Calculated properties

| compound | symmetry | case | functional | remark | result |
|---|---|---|---|---|---|
| rhombohedral calcium orthoborate (Ca3(BO3)2) | R-3c, No. 167 | gap: HSE06, wavelength: 589, thickness: 500 | r²SCAN with independent particles and HSE06's gap, where absorption reaches 1 per μm | 0.75 eV above the gap | E(α = 1 μm⁻¹) 7.57 eV |
| cubic iridium monoboride (IrB) | F-43m, No. 216 | - | an independent-particle absorption spectrum (r²SCAN, shifted to G0W0's gap) | - | E(α = 1 μm⁻¹) 0.47 eV; computed optical absorption edge minus bandgap 0.00 eV; optical anisotropy Δn (589 nm) 0.000; RI at 589 nm 3.90 |